Computed values

r²SCAN+rVV10 run on Rb2PtI6 (space group No. 87), anion: I finished: energy change on hydrolysis to give HI = 1.13 eV per H₂O